[r²SCAN+rVV10] film of rhombohedral PdCoO₂(0001) on post-perovskite CaPtO₃(110): minimum distance across the interface d_min = 1.91 angstrom, interface dipole potential step ΔV = -0.840 eV
[r²SCAN+rVV10] film of fcc Pt(111) on orthorhombic Ta₃N₅(001), coincidence cell 2: minimum distance across the interface d_min = 2.12 angstrom, interface dipole potential step ΔV = 1.74 eV